Simulation summary

Crystal & Symmetry & Functional & Remark & Result \\
\hline
HgCd$_3$Te$_4$ & No. 115 & r2SCAN+rVV10 & - & conventional cell volume 277.0 Å³; number of formula units Z 1 \\
TaNbN2 & Amm2 & PBEsol & - & conventional cell volume (24 atoms) 250.6 Å³; volume per atom 10.44 Å³ \\
PbPdF$_4$ & No. 131 & r2SCAN & - & conventional cell volume (12 atoms) 214.8 Å³ \\
TlMnSe$_2$ & No. 166 & r2SCAN & - & conventional cell volume (hexagonal axes, Z = 3) 286.8 Å³ \\
TiPdAl & P63/mmc & PBEsol & - & conventional cell volume 89.55 Å³; number of formula units Z 2; volume per atom 14.93 Å³ \\
Sc$_3$GaN$_4$ & No. 65 & LDA & - & conventional cell volume 167.8 Å³; number of formula units Z 2; volume per atom 10.48 Å³ \\
monoclinic SmP5O14 & P21/c, no. 14 & r2SCAN & - & conventional cell volume 1020 Å³; number of atoms in the cell 80 \\
LuSi & No. 63 & PBEsol & - & conventional cell volume (8 atoms) 154.9 Å³; volume per atom 19.36 Å³ \\
Ba3Ti2Se6 & I4/mmm & r2SCAN & doubtful & conventional cell volume (Z = 2) 648.6 Å³ \\
CeFeGe$_2$ & No. 63 & PBEsol & - & conventional cell volume 284.9 Å³; number of atoms in the cell 16; volume per atom 17.81 Å³ \\
Hf$_5$Zn$_4$Al & No. 123 & PBEsol & - & conventional cell volume (Z = 1) 174.9 Å³ \\
MgFeF$_4$ & No. 65 & SevenNet-l3i5 (machine-learned potential) & - & conventional cell volume (12 atoms) 143.4 Å³; volume per atom 11.95 Å³ \\
NaLiCa$_2$In$_2$F$_{12}$ & No. 143 & SevenNet-l3i5 (machine-learned potential) & - & conventional cell volume 212.6 Å³; number of formula units Z 1 \\
Sr2BN2Br & R-3m & revTPSS & - & conventional cell volume (hexagonal axes, 18 atoms) 394.6 Å³ \\
Sn$_3$ZnO$_4$ & No. 38 & rVV10 & - & conventional cell volume (Z = 2) 295.0 Å³ \\
K$_3$MnO$_4$ & No. 121 & PBEsol & - & conventional cell volume 288.5 Å³; number of atoms in the cell 16 \\
NbNi2P2 & P-3m1 & r2SCAN & - & conventional cell volume (Z = 1) 67.35 Å³ \\
MgTi$_2$N$_3$ & No. 164 & r2SCAN & - & conventional cell volume (12 atoms) 115.9 Å³; volume per atom 9.660 Å³ \\
Dy$_3$PbB & No. 221 & r2SCAN & - & conventional cell volume 126.5 Å³; number of atoms in the cell 5 \\
La$_8$Co$_2$Ag$_3$ & No. 12 & r2SCAN & - & conventional cell volume 772.2 Å³; number of formula units Z 2 \\
Mo2SSe2Te & P3m1 & rev-vdW-DF2 & - & conventional cell volume 129.7 Å³; number of formula units Z 1 \\
AgNi$_2$AlTe$_4$ & No. 121 & r2SCAN+rVV10 & - & conventional cell volume 416.9 Å³; number of formula units Z 2 \\
hexagonal diamond Si & No. 194 & LAK & - & conventional cell volume (4 atoms) 81.51 Å³ \\
KU2O6 & P4/nmm & r2SCAN & - & conventional cell volume (Z = 2) 302.6 Å³ \\